First-principles data

crystal, space group, system, theory, mean linear thermal expansion coefficient at 300 K [10⁻⁶/K], mean Grüneisen parameter at 300 K, heat capacity at constant pressure at 300 K [J/(mol K)], entropy at 298.15 K [J/(mol K)], experiment
B2 NiAl, "Pm-3m, #221", -, PET-OMAD-S (machine-learned potential), 14.04, 2.071, 45.90, 52.92, "linear thermal expansion coefficient = 15 10⁻⁶/K, heat capacity = 10.984 cal/(mol K) (298 K), standard entropy = 12.93 cal/(mol K) (CsCl type, 298 K)"
cubic CaMg3O4, "Pm-3m, #221", -, PBEsol, 13.51, 1.871, 162.96, 140.64, -
NaCl-type SrSe, -, -, PET-OMAD-S (machine-learned potential), 18.08, 1.674, 49.86, 82.28, -
cubic Hf3ScN4, "Pm-3m, #221", -, PBEsol, 6.013, 1.741, 156.72, 155.52, -
cubic V, "Im-3m, #229", -, PBEsol, 8.108, 1.536, 24.59, 30.01, "linear thermal expansion coefficient = 8.3 10⁻⁶/K (bcc, 296 to 373 K), Grüneisen parameter = 1.36 (298 K, heat capacity taken from Debye model, expansion and bulk modulus), heat capacity = 25 J/(mol K) (bcc), standard entropy = 28.9 J/(mol K) (bcc, 298 K)"
AlB2-type ZrB2, -, -, PET-OMAD-S (machine-learned potential), 6.018, 1.452, 50.22, 38.19, "linear thermal expansion coefficient = 6.9 10⁻⁶/K (hexagonal, 293 to 1273 K), heat capacity = 11.53 cal/(mol K) (single crystal, 298.15 K), standard entropy = 35.9 J/(mol K) (298 K)"
rock-salt HfC, Fm-3m, at 12 GPa, PET-OMAD-S (machine-learned potential), 4.882, 1.532, 37.42, 39.04, "HfC (Fm-3m) at ambient pressure: heat capacity = 38.2 J/(mol K); HfC (cubic, Fm-3m) at ambient pressure: linear thermal expansion coefficient = 6.4 10⁻⁶/K (298 to 1273 K), standard entropy = 39.5 J/(mol K) (298 K)"
B2 ScCd, -, -, PBEsol, 12.49, 1.478, 50.20, 80.50, -